First-principles data

| Crystal | Symmetry | System | Functional | Remark | Result |
|---|---|---|---|---|---|
| Cu2AuGaSe4 | I-42m | - | r2SCAN | - | E_above_hull 76 meV per atom; cohesive energy per atom 3.32 eV atom⁻¹; density of states at the Fermi level 0.71 per eV per atom; bare Sommerfeld coefficient 13.44 mJ/(mol K²); ρ 6.63 g/cm^3; ΔE_f with SOC -0.303 eV atom⁻¹ |
| SrZnGa3 | I-4m2 | - | r2SCAN | - | E_above_hull 0.0 meV per atom; cohesive energy per atom 2.82 eV atom⁻¹; density of states at the Fermi level 0.24 per eV per atom; bare Sommerfeld coefficient 2.85 mJ/(mol K²); ρ 5.90 g/cm^3 |
| Hf3GeO8 | I-42m | - | a learned potential, harmonic, on a structure that the potential relaxed and DFT didn't | - | edge ratio ν_high/ν_low of the lowest-lying vibrational band gap predicted by an ML potential (1 for a gapless spectrum) 1.03; zero-point vibrational energy (ZPVE) from a machine-learning interatomic potential 73.9 meV per atom; harmonic lattice entropy at 298 K from ML force field phonons 216 J/(mol K) |
| RhPdCuGa | F-43m | - | r2SCAN | - | E_above_hull 9 meV per atom; cohesive energy per atom 4.55 eV atom⁻¹; density of states at the Fermi level 0.19 per eV per atom; bare Sommerfeld coefficient 1.80 mJ/(mol K²); ρ 10.67 g/cm^3 |
| Nb4N5 | I4/m | - | r2SCAN, harmonic, at constant volume | - | lattice specific heat at 298 K in the harmonic approximation (r2SCAN) 167.4 J/(mol K) |
| Bi2O(SeO3)(SeO4) | C2/c | - | r2SCAN+rVV10, quasi-harmonic to first order, at constant pressure, with the electrons' part, if any | - | heat capacity at constant pressure at 300 K (r2SCAN) 238 J/(mol K) |
| MnFe2CoBe8 | P-4m2 | double counting: fixed, bands: r2scan, kelvin: 600 | r2SCAN+DMFT at 600 K with a fixed double counting | - | share of the density of states projected onto magnetic ions at the poorer gap edge in dynamical mean-field theory (0 if there is no gap or a wide band sets it) 0.00 %; electronic heat capacity coefficient by DMFT 58 mJ/(mol K²) |
| Hf4VC5 | - | (001)-oriented slab, ≈11-Å-thick layer, film plane {100} in the underlying cubic frame, outermost C exchanged for B | PBEsol+DMFT | doubtful: the k-mesh, or the interpolation on it, may be too coarse | electronic heat capacity coefficient 6.99 mJ/(mol K²) |
| TlCu4F7 | Immm | - | r2SCAN+U | - | E_above_hull 107 meV per atom; density of states at the Fermi level 0.38 per eV per atom; bare Sommerfeld coefficient 10.8 mJ/(mol K²); ρ 6.17 g/cm^3; ΔE_f with SOC -1.622 eV atom⁻¹ |
| Pt12CuSn3 | P4/mmm | - | r2SCAN | - | E_above_hull 17 meV per atom; cohesive energy per atom 5.43 eV atom⁻¹; density of states at the Fermi level 0.66 per eV per atom; bare Sommerfeld coefficient 24.8 mJ/(mol K²); ρ 18.09 g/cm^3; ΔE_f with SOC -0.282 eV atom⁻¹ |
| IrSbTe | P213 | - | r2SCAN | - | wavenumber of the lowest-lying optical phonon at the Brillouin zone centre (negative if imaginary) 95.13 cm-1; direction-averaged CLTE at 300 K 6.581 ×10⁻⁶ K⁻¹; Grüneisen γ(300 K) 1.502; C_P(T = 300 K) 71.88 J/(mol K); entropy at 298.15 K 102.51 J/(mol K) |
| Co3AgAl4 | Im-3m | - | PBEsol+DMFT | - | electronic heat capacity coefficient 23.832 mJ/(mol K²) |
| YSc2Ir3 | P4/mmm | - | r2SCAN | - | E_above_hull 24 meV per atom; cohesive energy per atom 6.60 eV atom⁻¹; density of states at the Fermi level 0.29 per eV per atom; bare Sommerfeld coefficient 4.08 mJ/(mol K²); ρ 11.85 g/cm^3; ΔE_f with SOC -0.991 eV atom⁻¹ |
| AuF2 | Cmce | - | r2SCAN+rVV10 | - | lattice vibrational entropy at 50 K 15.3 J/(mol K); lattice vibrational entropy at 100 K 37.5 J/(mol K); lattice vibrational entropy at 200 K 73.2 J/(mol K); lattice vibrational entropy at 298 K 98.7 J/(mol K); lattice vibrational entropy at 600 K 148.2 J/(mol K); lattice vibrational entropy at 1000 K 185.7 J/(mol K) |
| ZrTi2N3 | I4/mmm | -0.75% strain applied along the [110] axis | PBEsol+DMFT | - | electronic heat capacity coefficient 6.528 mJ/(mol K²) |
| Fe6ZnP4 | Amm2 | - | r2SCAN | - | E_above_hull 90 meV per atom; cohesive energy per atom 4.16 eV atom⁻¹; density of states at the Fermi level 0.45 per eV per atom; bare Sommerfeld coefficient 11.7 mJ/(mol K²); ρ 6.71 g/cm^3 |
| Cr5Ir | P4/mmm | at the lattice parameters of Co5Ir | PBEsol+DMFT | - | electronic heat capacity coefficient 23.016 mJ/(mol K²) |
| Mo4CrMn3 | P4/mmm | +3% biaxial strain parallel to (001) | PBEsol+DMFT | - | electronic heat capacity coefficient 80.24 mJ/(mol K²) |
| TiVMoAl | F-43m | - | r2SCAN | - | E_above_hull 28 meV per atom; cohesive energy per atom 4.94 eV atom⁻¹; density of states at the Fermi level 0.37 per eV per atom; bare Sommerfeld coefficient 3.52 mJ/(mol K²); ρ 6.09 g/cm^3 |
| Ca2Zn2In | Immm | - | r2SCAN | - | E_above_hull 26 meV per atom; cohesive energy per atom 2.30 eV atom⁻¹; density of states at the Fermi level 0.44 per eV per atom; bare Sommerfeld coefficient 5.20 mJ/(mol K²); ρ 4.48 g/cm^3 |
| V3(P2S6)2 | C2 | - | r2SCAN+rVV10 | - | E_above_hull 14 meV per atom; cohesive energy per atom 4.12 eV atom⁻¹; density of states at the Fermi level 0.26 per eV per atom; bare Sommerfeld coefficient 11.6 mJ/(mol K²); ρ 2.87 g/cm^3 |
| Ni2In3 | P-3m1 | - | r2SCAN | - | heat capacity C_p at 300 K 124.0 J/(mol K); specific heat (300 K) 0.269 kJ/(kg K); electronic heat capacity 1.0 J/(mol K) |
| TiMo3 | P4/mmm | - | r2SCAN | - | wavenumber of the lowest-lying optical phonon at the Brillouin zone centre (negative if imaginary) 188.0 cm-1; direction-averaged CLTE at 300 K 6.148 ×10⁻⁶ K⁻¹; linear thermal expansivity normal to the c-axis at 300 K 6.085 ×10⁻⁶ K⁻¹; linear thermal expansion coefficient parallel to the c axis at 300 K 6.274 ×10⁻⁶ K⁻¹; Grüneisen γ(300 K) 1.700; C_P(T = 300 K) 95.08 J/(mol K) |
| a-Fe63Si18B12Nb7 | - | - | r2SCAN | a learned potential made the glass | vibrational entropy at 300 K 3.08 k_B per atom; E_ZPE 46.6 meV per atom |